Calculations on orthorhombic Pb2CdPtO6 (space group Cmmm) with DFT (r2SCAN) yield an energy above the ground-state hull of 62 meV/atom, a cohesive energy of 3.92 eV per atom, a Fermi-level density of states of 0.12 per eV per atom, a bare electronic specific heat coefficient γ of 2.7 mJ/(mol K²), a ρ of 9.73 g/cm^3 and an energy of formation including the spin-orbit interaction of -0.932 eV per atom.